{"formula": "V₃Mo₂B₁₂", "sg": "P6/mmm", "xc": "r2SCAN", "theoretical band-gap energy [eV]": 0.00}
{"formula": "Mg₄Zr₁₃O₃₀", "sg": "P1", "xc": "DD-RSH-CAM with spin-orbit coupling", "theoretical band-gap energy [eV]": 6.63}